Computed values

silicon nitride (Si3N4) [#12]
functional: DFT (r2SCAN)
cell volume (Z = 8): 609.3 Å³